Task: estimate the r²SCAN+rVV10 with HSE06 band edges result for interstitial Hg in Hg2BeTe3 [Cmc21] (in the growth that favours it most).
Answer: defect formation energy ΔH_D,q (q = +2, E_F = E_V) 0.85 eV, defect formation energy ΔH_D,q (q = 0, E_F = E_V) 1.56 eV, defect formation energy ΔH_D,q (q = -1, E_F = E_V) 3.33 eV and defect formation energy ΔH_D,q (q = -2, E_F = E_V) 4.43 eV

Task: estimate the DFT-r2SCAN result for Hf2NbPt [P4/mmm, tetragonal].
Answer: ρλ product along the least favorable axis 14.8 ×10⁻¹⁶ Ω m²

Q: What does DFT-r2SCAN give for BaTe2O6 [Cmcm, orthorhombic]?
A: The B/G is 2.27, the v_l is 4.74 km/s, the sound velocity v_T (shear mode) is 2.50 km/s, the mean sound speed is 2.80 km/s, the T_Debye is 340 K and the κ_min is 0.90 W/(m·K).

Q: What does rVV10 give for C9H7As3 [P-1, triclinic]?
A: The volume per atom is 13.6 Å^3/atom.

Q: What does DFT-PBEsol give for AuGeP [R3m]?
A: The CBM effective mass is 0.14 m_0.

Q: What does DFT-r2SCAN give for Ti5Ni4In [P4/m, tetragonal]?
A: The stiffness matrix element C11 is 214 GPa, the stiffness matrix element C12 is 145 GPa, the stiffness matrix element C13 is 114 GPa, the stiffness matrix element C33 is 219 GPa, the stiffness matrix element C44 is 56.5 GPa and the stiffness matrix element C66 is 56.8 GPa.

Task: estimate the SCAN+rVV10 result for Ba3La3LuO9 [R3] (remark: doubtful: it includes the strain energy of another functional's geometry).
Answer: E_f -3.44 eV atom⁻¹

Task: estimate the r²SCAN+rVV10 result for Rb3Tl3CdBr8 [R-3m].
Answer: ΔE_hull 51 meV atom⁻¹, atomization energy per atom 2.87 eV atom⁻¹, ρ 4.57 g/cc and formation energy with SOC -1.316 eV atom⁻¹

Task: estimate the mBJ result for B2SbAs [P-4m2, tetragonal].
Answer: CBM effective mass 0.36 m_0

Q: What does DFT-r2SCAN give for MoIr3 [P6_3/mmc, hexagonal] (temp. 600 K) (remark: metallic, and in good metals electrons carry most of the heat; by r2SCAN, their part is 50 W/(m K) at 300 K; the lattice part leaves out scattering by electrons, so may be too high)?
A: The lattice contribution to the thermal conductivity parallel to a is 6.3 W/(m·K), the lattice thermal conductivity along [010] is 6.3 W/(m·K) and the lattice thermal conductivity κ_l in the c direction is 8.8 W/(m·K).

Task: estimate the DFT-PBEsol result for CuZnVO4 [Cmcm] (remark: doubtful).
Answer: hole effective mass m_h* harmonically averaged over directions 3.474 m_0

Task: estimate the HSE06 with spin–orbit coupling result for electrons in CaAuScSe3 [P21/m].
Answer: Seebeck coefficient α for a doping density of 1e+18/cm³ at 600 K -39 μV/K, Seebeck coefficient α for a doping density of 1e+19/cm³ at 600 K -189 μV/K and Seebeck coefficient α for a doping density of 1e+20/cm³ at 600 K -112 μV/K

Task: estimate the DFT-r2SCAN result for Na3Ce2CdS6 [C2/m, monoclinic].
Answer: minimum cerium–sulfur bond distance d_min 2.78 Å, minimum cadmium–sulfur bond distance d_min 2.79 Å and minimum sodium–sulfur bond distance d_min 2.90 Å

Task: estimate the DFT-r2SCAN result for Ag2Nb3AsS6 [Amm2].
Answer: ρλ product along the least favorable axis 58.4 ×10⁻¹⁶ Ω m²

Q: What does r²SCAN+U give for CsRb2UO4 [C2/m, monoclinic]?
A: The E_f is -2.50 eV atom⁻¹.

Task: estimate the DFT-r2SCAN result for Pd8Sn2As [P4/mmm].
Answer: D(E_F) 0.41 per eV per atom